{"compound": "VAgP₂S₆", "space_group": "P1", "method": "r²SCAN+rVV10", "remark": "the magnetic order is undecided", "net moment [μB/formula unit]": 2.0}
{"compound": "Ni₅Pt₄", "space_group": "C2/m", "method": "r2SCAN", "magnetic moment per formula unit [μB]": 5.89}
{"compound": "MgNiMn3O8", "space_group": "P63mc", "method": "r²SCAN+U", "net moment per formula unit [μB]": 0.00}
{"compound": "Chevrel-phase Mo₆US₈", "method": "SOGGA11", "remark": "other calculations of this phase find no net moment", "net magnetic moment [μB per formula unit]": 2.00}
{"compound": "AgPtMn₂", "space_group": "F222", "method": "PBEsol", "remark": "another spin order may be lower", "magnetic moment per formula unit [μB]": 7.94}
{"compound": "UTlTe₂Br", "space_group": "P2₁/m", "method": "r²SCAN+rVV10", "total spin moment per formula unit [μB]": 2.0}
{"compound": "Zn₂Pt₂ScBa₃O₃", "space_group": "P4/nmm", "method": "r2SCAN", "M_tot [μB per formula unit]": 0.00}
{"compound": "CoSb₂O₃Br₂", "space_group": "P1̄", "method": "rVV10", "remark": "not the ground state", "net magnetic moment [μB per formula unit]": 3.00}
{"compound": "NdSc₃B₄O₁₂", "space_group": "R32", "method": "PBE", "remark": "4f moments left out", "total spin moment [μB/formula unit]": 0.00}
{"compound": "Al₂Co₃Cu", "space_group": "P4/mmm", "method": "HISS", "remark": "another spin order may be lower", "total spin moment per formula unit [μB]": 3.32}
{"compound": "BaMg2Co", "space_group": "Cmcm", "method": "r2SCAN", "remark": "another spin order may be lower", "net magnetic moment [μB per formula unit]": 1.37}
{"compound": "ScSr₂O₃Cl", "space_group": "P4/nmm", "method": "r²SCAN+rVV10", "total spin moment [μB per formula unit]": 0.00}
{"compound": "W₄V₅S", "space_group": "Cmcm", "method": "PBEsol", "net moment per formula unit [μB]": 0.00}
{"compound": "Ba₃C₆NF₂", "space_group": "R3m", "method": "r2SCAN", "magnetic moment [μB per formula unit]": 0.00}
{"compound": "BaBF₅", "space_group": "Pmn2₁", "method": "r2SCAN", "total spin moment per formula unit [μB]": 0.00}
{"compound": "CoNb₄Si", "space_group": "P4/mcc", "method": "r2SCAN", "total magnetic moment [μB per formula unit]": 0.00}
{"compound": "LiCrTe2", "space_group": "P-3m1", "method": "AM05", "remark": "other calculations of this phase find no net moment", "total spin moment per formula unit [μB]": 3.01}
{"compound": "Sr2Y2O5", "space_group": "Pnnm", "method": "r2SCAN", "total magnetic moment per formula unit [μ_B]": 0.00}
{"compound": "half-Heusler SnPdHf", "method": "r2SCAN", "magnetic moment per formula unit [μB]": 0.00}
{"compound": "Mo₃InN₅", "space_group": "Amm2", "method": "r2SCAN", "remark": "the magnetic order is undecided", "magnetic moment [μB per formula unit]": 0.20}
{"compound": "InPb₂Se₂Br", "space_group": "Imm2", "method": "r2SCAN", "magnetic moment per formula unit [μB]": 0.00}
{"compound": "Ca2CoFe2N3", "space_group": "Pccn", "method": "r2SCAN", "net moment [μB/formula unit]": 0.00}
{"compound": "CsSbF₆", "space_group": "R3̄", "method": "r²SCAN+rVV10", "total magnetic moment [μB per formula unit]": 0.00}
{"compound": "VPd3", "space_group": "Pm-3m", "method": "LDA", "remark": "other calculations of this phase find no net moment", "magnetic moment [μB per formula unit]": 1.22}